ZrRhAs [F-43m, No. 216], evaluated at temperature T = 300 K by r²SCAN -> cubic anharmonic force as a percentage of the harmonic force at classical thermal displacements 13, percentage contribution of four-phonon processes to the scattering of heat-carrying phonons 7, off-diagonal contribution to lattice thermal conductivity in percent 0.00
AlPTeSe₃ [P1, No. 1] by PBEsol+D3 -> softest optical mode frequency at q = 0 (negative if unstable) 57.65 1/cm
CsRbPdS₂ [Imm2, No. 44], neutral point defect Liᵢ, 35-atom supercell, referenced to the pure elements by GGA-PBEsol -> defect formation enthalpy ΔHf 0.51 eV
Cr₂MoO₈ [Cmm2, No. 35] by r2SCAN+U+rVV10 -> formation energy -1.70 eV atom⁻¹
CoPdAs6 [C2/m] by r²SCAN -> magnetic moment 0.05 Bohr magnetons per atom
MgPt₂ [Pnma, No. 62] by r²SCAN -> partial DOS of Pt 5d states at EF per eV and Pt atom 0.49
spinel MgRh2O4 [Fd-3m], (100) surface, ending in half a plane of Mg over 2 O, from the bulk band edges by HSE -> CBM depth below vacuum 2.26 eV
La₂PdGa₃Al₄ [P-4m2, No. 115] by r²SCAN -> unscreened Drude plasma frequency ħω_p 2.89 eV, minimum unscreened ħω_p over polarizations 2.00 eV, ħω of the lowest plasmon 13.71 eV, localised surface plasmon Q factor (−ε1/ε2) for 633 nm light 0.08, solar absorptance αs (opaque) 39 %, luminous transmittance of a 10 nm thick film 17 %
CoRuCu₁₆ [C2/m, No. 12] by r²SCAN -> D(E) averaged from about 0.4 eV below to about 0.4 eV above EF 0.455 states/eV per atom, spin polarisation near the Fermi level -14.12 %, largest local magnetic moment (spin contribution) 1.852 Bohr magnetons
alpha-beryllium monoxide, Hᵢ-Hᵢ by HSE -> transition level (2+/0) above Ev 3.99 eV, transition level (2+/0) below Ec 5.59 eV, transition level (0/2-) above Ev 6.91 eV, transition level (0/2-) below Ec 2.67 eV
ScInSn [Cmcm] by r²SCAN -> formation energy -0.49 eV atom⁻¹
CoPtRuO₆ [P-31c, No. 163], evaluated at temperature T = 600 K by r2SCAN+U (remark: metallic, and in good metals electrons carry most of the heat; the lattice part leaves out scattering by electrons, so may be too high) -> lattice contribution to the thermal conductivity parallel to a 4.7 W/(m K), b-axis lattice thermal conductivity 4.7 W/(m K), c-axis lattice thermal conductivity 3.2 W/(m K)
MnFe₃Pt₁₂ [P4/mmm, No. 123] by r²SCAN -> elastic stiffness C11 334 GPa, elastic stiffness C12 191 GPa, elastic stiffness C13 202 GPa, elastic stiffness C33 327 GPa, elastic stiffness C44 121 GPa, elastic stiffness C66 105 GPa
cubic GaP(110)/cubic SrTiO₃(110) interface, lattice match 3 by r2SCAN+rVV10 with HSE06 band edges -> valence band offset ΔEv (positive if lower in SrTiO₃) 1.67 eV, conduction band offset ΔEc (positive if lower in SrTiO₃) 0.551 eV
Zn₄(P₂S₆)₃ [C2/m, No. 12] by r2SCAN+rVV10 -> E_above_hull 0.0 meV/atom, cohesion energy 3.43 eV atom⁻¹, calculated density 2.72 g/cm3
Hf₂Ni₂Pt [P4/mbm, No. 127] by r²SCAN -> Im ε_inter at ħω = 0.5 eV 68, Im ε_inter at ħω = 0.75 eV 52, Im ε_inter at ħω = 1 eV 41, Im ε_inter at ħω = 1.25 eV 26, Im ε_inter at ħω = 1.5 eV 20, Im ε_inter at ħω = 2 eV 15
ZnNiCr₄O₈ [Cm, No. 8] by HSE -> largest unsigned sphere-projected magnetic moment among chromium sites 2.46 Bohr magnetons, largest unsigned sphere-projected magnetic moment among nickel sites 1.68 Bohr magnetons
Y₆CuZn₅ [Immm, No. 71] by r²SCAN -> real part ε1 of the complex permittivity for 633 nm light 1.9, absorptive part ε2 of the complex permittivity for 633 nm light 16
V2O2F3 [P-1] by r2SCAN+U -> electron effective mass 3.80 m₀
MoRh8 [C2/m] by r²SCAN -> compression modulus 283 GPa
FeIr₂ [P-3m1, No. 164] by optB86b-vdW -> magnetic moment 0.79 Bohr magnetons per atom
Sc2AuZn [P4/mmm] by r²SCAN (remark: metallic, and in good metals electrons carry most of the heat) -> bulk/shear modulus ratio 1.87, longitudinal elastic wave velocity (vl) 4.71 km s⁻¹, shear wave velocity 2.63 km s⁻¹, average elastic wave velocity vm 2.93 km s⁻¹, Debye temperature 328 K, minimum lattice thermal conductivity 0.78 W/(m K)
Y₃Pd₂Cu [P2₁/m, No. 11] by r²SCAN -> theoretical Eg 0.00 eV
silver fluorosulfonate [P2₁, No. 4], valence-band holes by r2SCAN+SOC (remark: The holes are so heavy that they may hop rather than move in bands, which the calculation assumes) -> peak thermoelectric power factor per relaxation time at 300 K 8.7 ×10¹⁰ W/(m K² s), peak thermoelectric power factor per relaxation time at 600 K 10 ×10¹⁰ W/(m K² s)
ScNbN₂ [P6₃/mmc, No. 194], (10-11) surface plane by r²SCAN -> surface energy σ 2.57 J m-2
GaBN₂ [P3m1, No. 156], (0001) plane strained biaxially by +2%, remaining dimensions unchanged by HSE -> theoretical lowest direct bandgap 4.696 eV, hole effective mass (harmonic mean over directions) 0.665 m₀
Th2CoNiSi4 [Amm2] by r²SCAN -> plasma frequency ωp 3.29 eV, Fermi-surface rms average of vF 4.85 ×10⁵ m/s, ρ0λ product 23.4 ×10⁻¹⁶ Ω m², ħω_p,min 3.00 eV, maximum plasma energy ħω_p 3.45 eV, ρ × λ (best axis) 21.9 ×10⁻¹⁶ Ω m²
MgCrB₁₄ [Imma, No. 74] by HSE -> theoretical Eg 0.06 eV
MgGa2PbN4 [I-42m] by r²SCAN -> theoretical Eg 0.88 eV
monolayer Bi₂Te₂Se stacked on monolayer PbI₂ by r2SCAN+rVV10 with HSE06 band edges (remark: this method failed a lab check: barrier for holes) -> valence band offset ΔEv (positive if lower in Bi₂Te₂Se) -1.16 eV
Ba4O3 [R-3m] by r2SCAN+rVV10 -> first-neighbor distance r(Ba–O) 2.62 Å
cubic KI(100)/triclinic HfZrO₄(001) [baddeleyite (001)] interface by r2SCAN+rVV10 with HSE06 band edges -> valence band offset ΔEv (positive if lower in HfZrO₄) 1.06 eV, conduction band offset ΔEc (positive if lower in HfZrO₄) 0.401 eV